DFT results

compound & system & functional & metastable transition level ε(0/−) measured from the VBM [eV] & metastable transition level ε(0/−) measured down from the CBM [eV] \\
\hline
monoclinic hafnium oxide & pair made of a Li interstitial defect and a Ca substitutional on Hf & DFT-HSE06 & 0.64 & 5.05 \\